Calculated properties

Fe2Se (Cmcm, No. 63); DFT-r2SCAN; T_ord (mean field): 1800 K; Curie–Weiss θ: 1730 K; magnon energy bandwidth: 581 meV
Na3Cr(PO4)2 (C2/m, No. 12); r2SCAN+U; T_ord (mean field): 8.5 K; Curie–Weiss θ: -6.7 K
Y3FeAl3Sn2 (P-62m, No. 189); DFT-r2SCAN; T_ord (mean field): 832 K; Curie–Weiss θ: -1030 K; magnon energy bandwidth: 197 meV; speed of the fastest magnons: 130 km/s; smallest spin wave velocity: 12 km/s
Y3Ni7Pd2 (R-3m, No. 166); DFT-r2SCAN; T_ord (mean field): 96 K; Curie–Weiss θ: 94 K; magnon energy bandwidth: 362 meV
Sc3MoC4 (Immm); DFT-r2SCAN; T_ord (mean field): 95 K; magnon energy bandwidth: 98 meV
Y2Fe3CoSi4 (P-4m2, No. 115); DFT-r2SCAN; T_ord (mean field): 1140 K; Curie–Weiss θ: 1090 K; magnon energy bandwidth: 550 meV
Ti3CoTe (P2_1/m, No. 11); DFT-r2SCAN; T_ord (mean field): 96 K; Curie–Weiss θ: 95 K
CsMnCl3·2H2O (Pcca, No. 54); r2SCAN+U; T_ord (mean field): 33 K; Curie–Weiss θ: -34 K
Sc4Sn (Imma, No. 74); DFT-r2SCAN; T_ord (mean field): 696 K; magnon energy bandwidth: 940 meV
Na2Ni2TiS4 (C2/m); DFT-r2SCAN; T_ord (mean field): 380 K; magnon energy bandwidth: 511 meV
BaCoTe2O8 (C2/m, No. 12); r2SCAN+U; T_ord (mean field): 12 K; Curie–Weiss θ: -11 K
Hf4Fe2Ga5 (P2/m, No. 10); DFT-r2SCAN; T_ord (mean field): 496 K; Curie–Weiss θ: 496 K; magnon energy bandwidth: 654 meV
BaFe2I8 (C2/m, No. 12); r2SCAN+U+rVV10; T_ord (mean field): 58 K; Curie–Weiss θ: -135 K; magnon energy bandwidth: 7.8 meV; speed of the fastest magnons: 5.7 km/s
Ba2IrO4 (I4_1/acd, No. 142); DFT-r2SCAN; T_ord (mean field): 312 K; Curie–Weiss θ: 312 K
alpha-FeC2O4·2H2O; r2SCAN+U+rVV10; T_ord (mean field): 15 K; Curie–Weiss θ: -15 K
Cs2Mn3ScF12 (R-3m, No. 166); DFT-r2SCAN; T_ord (mean field): 258 K; Curie–Weiss θ: 256 K